[GGA-PBEsol] CsInO2 [P63/mmc]: unit cell volume = 133.7 Å³, number of atoms in the cell = 8
[SevenNet-0 (machine-learned potential)] Y2Cu2O5 [C2/m, #12]: unit-cell volume = 224.7 Å³, number of formula units Z = 2
[vdW-DF3-opt2] Ga4N3As [Cm, #8]: cell volume V = 226.0 Å³, number of atoms in the cell = 16
[GGA-PBEsol] Nb3WCo8Al4 [Pm-3m, #221]: conventional cell volume = 202.6 Å³, number of formula units Z = 1, volume per atom = 12.66 Å³
[PW91] germanium telluride (GeTe) [F-43m, #216]: unit cell volume = 307.1 Å³, number of formula units Z = 4
[r²SCAN] wurtzite BP [P63mc]: unit cell volume = 46.55 Å³, number of atoms in the cell = 4
[r²SCAN] In3GaAl6As6Sb4 [C2, #5]: volume of the unit cell = 1084 Å³, number of formula units Z = 2
[r²SCAN] AuGa [P63/mmc, #194]: volume of the unit cell (Z = 2) = 74.77 Å³
[r²SCAN] HgBi2O4 [C2/m]: unit cell volume = 262.2 Å³, number of atoms in the cell = 14, volume per atom = 18.73 Å³
[r²SCAN] In11S16 [P-4m2, #115]: volume of the unit cell (27 atoms) = 648.8 Å³
[r²SCAN] GdAu3O6 [P-3m1, #164]: unit cell volume (10 atoms) = 144.2 Å³
[r²SCAN] MgMo2O4 [Fd-3m, #227]: volume of the unit cell = 650.2 Å³, number of atoms in the cell = 56